- amorphous Si59Al41 oxynitride with 47% N: r²SCAN+rVV10 (remark: a learned potential made the glass; this method failed its lab check; its conductivities tend to be low) κ$_{AF}$ at 300 K 1.30 W/m·K, thermal diffusivity coefficient at 300 K 0.604 mm²/s
- triclinic C$_{10}$H$_{16}$CoO$_{10}$ (#2): r²SCAN+U+rVV10 C24 -2.1 GPa, C25 0.2 GPa, C26 10.2 GPa, C34 -1.1 GPa, C35 23.8 GPa, C36 1.9 GPa
- monoclinic BCaO$_5$Ta (#15): DFT-r2SCAN D$_{calc}$ 5.86 g cm⁻³
- tetragonal CdS$_3$Zn$_2$ (#119), (001)-plane biaxial strain: -1.5%: evGW0@r²SCAN calculated band gap E$_g$ 3.03 eV
- monoclinic ZnH$_2$C$_4$O$_4$ (#15): DFT-r2SCAN r2SCAN band gap before spin-orbit correction 3.48 eV
- orthorhombic GeMg$_2$Pt$_5$ (#55): DFT-r2SCAN bare plasma frequency ω$_{pl}$ 2.66 eV, Fermi-surface rms average of v$_F$ 5.98 ×10⁵ m/s, ρ$_{0λ}$ product 43.5 ×10⁻¹⁶ Ω m², minimum plasma energy ħω_p 2.55 eV, maximum plasma frequency 2.86 eV, ρλ product along the best axis 38.0 ×10⁻¹⁶ Ω m²
- orthorhombic BiIO$_4$ (#29), S$_\text{O}$, site 4a: 0.15 0.7 0.23: DD-RSH-CAM (2+/4+) charge transition level above the VBM 1.86 eV, (2+/4+) charge transition level below the CBM 2.36 eV, (0/2+) charge transition level above the VBM 2.63 eV, (0/2+) charge transition level below the CBM 1.59 eV
- monoclinic Ag$_3$F$_7$Fe (#8): r²SCAN+U V/N 13.7 Å^3/atom
- tetragonal CaCu$_2$F$_8$ (#97): DFT-r2SCAN V/N 13.2 Å^3/atom
- monoclinic Mg$_5$O$_6$Zn (#12), Zn$_\text{Mg}$, Wyckoff site 4g, x = 0, y = 0.33, z = 0, growth conditions minimizing the defect's E$_{form}$: r²SCAN with HSE06 band edges ΔE$_f$(q = 0) with the Fermi energy at the VBM 0.28 eV
- tetragonal AlPd$_9$V$_2$ (#123): DFT-r2SCAN electric field gradient V$_{zz}$ at V -1.92 ×10²¹ V/m², electric field gradient asymmetry η at the vanadium nucleus 0.00, magnitude of e²qQ/h at the V site 2.41 MHz, frequency of the uppermost V NQR line 0.517 MHz, electric field gradient V$_{zz}$ at Al 0.10 ×10²¹ V/m², electric field gradient asymmetry η at the aluminum nucleus 0.00
- orthorhombic BaInN$_5$Nb$_2$ (#33): DFT-r2SCAN D$_{calc}$ 5.07 g cm⁻³, E$_{compound}$ − E$_{competing}$ phases 61 meV atom⁻¹, cohesion energy 5.47 eV per atom
- β-Ta$_2$N(10$\bar{1}$0) on a bixbyite Lu$_2$O$_3$(100) substrate: r²SCAN+rVV10 (remark: this method failed a lab check: work of separation) work of separation (WoS) 1.88 J/m2
- KSrNpO4 (I4mm): DFT-HSE06 calculated direct gap E$_g$^dir 3.25 eV
- GaHf4S8 (R-3m): DFT-r2SCAN C11 125 GPa, C12 22.6 GPa, C13 2.9 GPa, C33 20.0 GPa, C44 10.4 GPa, C14 -3.2 GPa
- monoclinic CeS$_6$Sc$_2$Tl$_3$ (#12): r²SCAN+rVV10 abs(m$_{spin}$) on Ce (SOC) 0.97 μ_B, total spin magnetic moment with spin-orbit coupling 0.99 μB per formula unit